Simulation summary

| Crystal | Space group | Functional | Result |
|---|---|---|---|
| La2YAl3O9 | P-3m1 | PBE | conventional cell volume (Z = 1) 162.0 Å³ |
| AlAu<sub>6</sub>Ti<sub>5</sub> | Immm, #71 | r2SCAN | conventional cell volume (24 atoms) 405.4 Å³ |